Calculated properties

[r2SCAN+rVV10] RaSrS2 in R-3m, no. 166: unit cell volume (hexagonal axes) = 375.2 Å³, number of atoms in the cell = 12
[r2SCAN+U+rVV10] CuMnSBr in Pmn21, no. 31: unit-cell volume = 177.8 Å³, number of atoms in the cell = 8
[LDA] RbNaMgCdBi2 in Pmm2: unit cell volume = 188.7 Å³, number of formula units Z = 1, volume per atom = 31.45 Å³
[r2SCAN+rVV10] NaBa6Nb(BO3)6 in R-3, no. 148: unit cell volume (hexagonal axes, 96 atoms) = 1333 Å³